DFT results

| Compound | Space group | Method | Result |
|---|---|---|---|
| C12H11CdCl2N5O3 | P-1 | r2SCAN+rVV10 | cadmium 4d occupation number per atom 10; cadmium 4d band centre (filled states only, valence band top at zero) -6.86 eV; carbon 2p occupation number per atom 2.7; carbon 2p band centre (filled states only, valence band top at zero) -5.13 eV; oxygen 2p occupation number per atom 4.5; oxygen 2p band centre (filled states only, valence band top at zero) -3.30 eV |
| HgV2Te4 | #12 | r2SCAN+rVV10 | tellurium 5p occupation number per atom 4.5; centre of gravity of the occupied Te 5p states with respect to the Fermi energy -2.72 eV |
| Sr4AuGa | C2/c | DFT (r2SCAN) | gold 5d occupation number per atom 9.9; centre of gravity of the occupied Au 5d states with respect to the Fermi energy -4.72 eV; gallium 4s occupation number per atom 1.7; centre of gravity of the occupied Ga 4s states with respect to the Fermi energy -5.65 eV; gallium 4p occupation number per atom 3.5; centre of gravity of the occupied Ga 4p states with respect to the Fermi energy -0.91 eV |
| CaMg3Ni2 | #191 | DFT (r2SCAN) | nickel 3d occupation number per atom 9.2; centre of gravity of the occupied Ni 3d states with respect to the Fermi energy -1.41 eV |
| NbMnFeGe | F-43m | DFT (r2SCAN) | niobium 4d occupation number per atom 4.5; centre of gravity of the occupied Nb 4d states with respect to the Fermi energy -2.73 eV; manganese 3d occupation number per atom 5.9; centre of gravity of the occupied Mn 3d states with respect to the Fermi energy -1.98 eV; iron 3d occupation number per atom 6.9; centre of gravity of the occupied Fe 3d states with respect to the Fermi energy -2.31 eV |
| NiSnSbO6 | #15 | r2SCAN+U | nickel 3d occupation number per atom 8.1; nickel 3d band centre (filled states only, valence band top at zero) -2.45 eV; tin 5s occupation number per atom 0.6; tin 5s band centre (filled states only, valence band top at zero) -6.47 eV; tin 5p occupation number per atom 0.8; tin 5p band centre (filled states only, valence band top at zero) -3.94 eV |
| KHgRhF6 | Imma | DFT (r2SCAN) | potassium 3p occupation number per atom 6.0; potassium 3p band centre (filled states only, valence band top at zero) -12.49 eV; mercury 5d occupation number per atom 9.9; mercury 5d band centre (filled states only, valence band top at zero) -5.38 eV; rhodium 4d occupation number per atom 7.0; rhodium 4d band centre (filled states only, valence band top at zero) -1.99 eV |
| Fe2Ga3 | #164 | DFT (r2SCAN) | iron 3d occupation number per atom 6.8; centre of gravity of the occupied Fe 3d states with respect to the Fermi energy -2.71 eV; gallium 4s occupation number per atom 1.1; centre of gravity of the occupied Ga 4s states with respect to the Fermi energy -6.97 eV; gallium 4p occupation number per atom 2.3; centre of gravity of the occupied Ga 4p states with respect to the Fermi energy -3.82 eV |
| FeCm2SbO7 | #74 | r2SCAN+U | antimony 5s occupation number per atom 0.7; antimony 5s band centre (filled states only, valence band top at zero) -8.96 eV; antimony 5p occupation number per atom 1.1; antimony 5p band centre (filled states only, valence band top at zero) -5.75 eV; oxygen 2p occupation number per atom 5.0; oxygen 2p band centre (filled states only, valence band top at zero) -3.37 eV |
| Ta6FeIn | #200 | DFT (r2SCAN) | tantalum 5d occupation number per atom 4.1; centre of gravity of the occupied Ta 5d states with respect to the Fermi energy -2.09 eV; iron 3d occupation number per atom 6.6; centre of gravity of the occupied Fe 3d states with respect to the Fermi energy -2.51 eV; indium 5s occupation number per atom 1.0; centre of gravity of the occupied In 5s states with respect to the Fermi energy -7.19 eV |
| Nd4Ni3O10 | #14 | r2SCAN+U | neodymium 5d occupation number per atom 1.2; centre of gravity of the occupied Nd 5d states with respect to the Fermi energy -3.63 eV; nickel 3d occupation number per atom 8.1; centre of gravity of the occupied Ni 3d states with respect to the Fermi energy -3.81 eV; oxygen 2p occupation number per atom 5.0; centre of gravity of the occupied O 2p states with respect to the Fermi energy -3.22 eV |
| Mg2Pd4CuSb | #166 | DFT (r2SCAN) | antimony 5p occupation number per atom 3.7; centre of gravity of the occupied Sb 5p states with respect to the Fermi energy -4.24 eV |
| Ba2ScO3F | P4/nmm | DFT (r2SCAN) | barium 5p occupation number per atom 5.9; barium 5p band centre (filled states only, valence band top at zero) -10.81 eV; scandium 3d occupation number per atom 1.3; scandium 3d band centre (filled states only, valence band top at zero) -1.82 eV; oxygen 2p occupation number per atom 5.2; oxygen 2p band centre (filled states only, valence band top at zero) -1.27 eV |
| NaAcMo2O8 | #82 | DFT (r2SCAN) | oxygen 2p occupation number per atom 4.8; oxygen 2p band centre (filled states only, valence band top at zero) -1.80 eV |
| BaPtCuBi2 | #11 | r2SCAN+rVV10 | bismuth 6s occupation number per atom 1.8; centre of gravity of the occupied Bi 6s states with respect to the Fermi energy -11.10 eV; bismuth 6p occupation number per atom 3.8; centre of gravity of the occupied Bi 6p states with respect to the Fermi energy -3.03 eV |
| C17H15NO4S | #2 | r2SCAN+rVV10 | nitrogen 2p occupation number per atom 3.7; nitrogen 2p band centre (filled states only, valence band top at zero) -3.85 eV; sulfur 3p occupation number per atom 1.4; sulfur 3p band centre (filled states only, valence band top at zero) -7.65 eV |
| Sc5CS5 | C2/m | DFT (r2SCAN) | scandium 3d occupation number per atom 1.7; carbon 2p occupation number per atom 3.5; centre of gravity of the occupied C 2p states with respect to the Fermi energy -2.39 eV; sulfur 3p occupation number per atom 4.8; centre of gravity of the occupied S 3p states with respect to the Fermi energy -4.32 eV |
| CuAl2Se3I | #8 | r2SCAN+rVV10 | copper 3d occupation number per atom 9.8; copper 3d band centre (filled states only, valence band top at zero) -1.60 eV; aluminum 3p occupation number per atom 1.7; selenium 4p occupation number per atom 4.7; selenium 4p band centre (filled states only, valence band top at zero) -3.76 eV; iodine 5p occupation number per atom 5.2 |
| La4Cu2In5 | #10 | DFT (r2SCAN) | lanthanum 5d occupation number per atom 2.2; centre of gravity of the occupied La 5d states with respect to the Fermi energy -1.92 eV; lanthanum 4f occupation number per atom 0.2; centre of gravity of the occupied La 4f states with respect to the Fermi energy -1.24 eV; copper 3d occupation number per atom 9.7; centre of gravity of the occupied Cu 3d states with respect to the Fermi energy -3.20 eV |
| TiNbMoAl | P4mm | DFT (r2SCAN) | titanium 3d occupation number per atom 2.8; centre of gravity of the occupied Ti 3d states with respect to the Fermi energy -1.74 eV; niobium 4d occupation number per atom 4.3; centre of gravity of the occupied Nb 4d states with respect to the Fermi energy -2.15 eV; molybdenum 4d occupation number per atom 5.3; centre of gravity of the occupied Mo 4d states with respect to the Fermi energy -2.04 eV |
| Ba2AuAl6Si4 | R-3m | DFT (r2SCAN) | silicon 3p occupation number per atom 3.5; centre of gravity of the occupied Si 3p states with respect to the Fermi energy -2.51 eV |
| K3As2Br6Cl3 | P-3m1 | r2SCAN+rVV10 | potassium 3p occupation number per atom 6.0; potassium 3p band centre (filled states only, valence band top at zero) -12.99 eV; arsenic 4s occupation number per atom 1.9; arsenic 4s band centre (filled states only, valence band top at zero) -9.66 eV; arsenic 4p occupation number per atom 2.4; bromine 4p occupation number per atom 5.4 |
| YbCdPb | #189 | DFT (r2SCAN) | ytterbium 5d occupation number per atom 1.8; centre of gravity of the occupied Yb 5d states with respect to the Fermi energy -3.53 eV; ytterbium 4f occupation number per atom 13.8; centre of gravity of the occupied Yb 4f states with respect to the Fermi energy -0.36 eV; cadmium 4d occupation number per atom 9.9; centre of gravity of the occupied Cd 4d states with respect to the Fermi energy -9.60 eV |
| copper selenate | #2 | r2SCAN+U | copper 3d occupation number per atom 9.2; copper 3d band centre (filled states only, valence band top at zero) -3.22 eV; selenium 4p occupation number per atom 1.4; selenium 4p band centre (filled states only, valence band top at zero) -5.82 eV; oxygen 2p occupation number per atom 4.9; oxygen 2p band centre (filled states only, valence band top at zero) -2.74 eV |
| LaFeNiP2 | #119 | DFT (r2SCAN) | lanthanum 5d occupation number per atom 2.2; lanthanum 4f occupation number per atom 0.2; centre of gravity of the occupied La 4f states with respect to the Fermi energy -1.94 eV; iron 3d occupation number per atom 6.8; centre of gravity of the occupied Fe 3d states with respect to the Fermi energy -2.71 eV; nickel 3d occupation number per atom 8.9 |
| Sc3Cu2In3 | #189 | DFT (r2SCAN) | indium 5p occupation number per atom 2.5; centre of gravity of the occupied In 5p states with respect to the Fermi energy -2.66 eV |
| KMgH9C2O10 | #2 | DFT (r2SCAN) | potassium 3p occupation number per atom 6.0; potassium 3p band centre (filled states only, valence band top at zero) -11.36 eV; hydrogen 1s occupation number per atom 0.4; hydrogen 1s band centre (filled states only, valence band top at zero) -7.15 eV; carbon 2p occupation number per atom 1.4; carbon 2p band centre (filled states only, valence band top at zero) -5.55 eV |
| AuAs4 | P21/c | DFT (r2SCAN) | gold 5d occupation number per atom 9.5; centre of gravity of the occupied Au 5d states with respect to the Fermi energy -4.80 eV; arsenic 4s occupation number per atom 1.8; centre of gravity of the occupied As 4s states with respect to the Fermi energy -11.24 eV; arsenic 4p occupation number per atom 3.3; centre of gravity of the occupied As 4p states with respect to the Fermi energy -4.06 eV |
| strontium nitride chloride | #166 | DFT (r2SCAN) | nitrogen 2p occupation number per atom 4.9; nitrogen 2p band centre (filled states only, valence band top at zero) -0.32 eV; chlorine 3p occupation number per atom 5.8; chlorine 3p band centre (filled states only, valence band top at zero) -4.88 eV |
| La2Ir4Ge3As | #115 | DFT (r2SCAN) | arsenic 4p occupation number per atom 3.4; centre of gravity of the occupied As 4p states with respect to the Fermi energy -4.61 eV |
| KTl2CuCl5 | #108 | r2SCAN+U+rVV10 | potassium 3p occupation number per atom 6.0; potassium 3p band centre (filled states only, valence band top at zero) -12.38 eV; thallium 6s occupation number per atom 1.9; thallium 6s band centre (filled states only, valence band top at zero) -3.19 eV; thallium 6p occupation number per atom 0.9; copper 3d occupation number per atom 9.4 |
| C9H13ClN2O5 | #2 | r2SCAN+rVV10 | carbon 2p occupation number per atom 2.8; carbon 2p band centre (filled states only, valence band top at zero) -4.67 eV; hydrogen 1s occupation number per atom 0.7; hydrogen 1s band centre (filled states only, valence band top at zero) -5.45 eV; oxygen 2p occupation number per atom 4.7; oxygen 2p band centre (filled states only, valence band top at zero) -2.70 eV |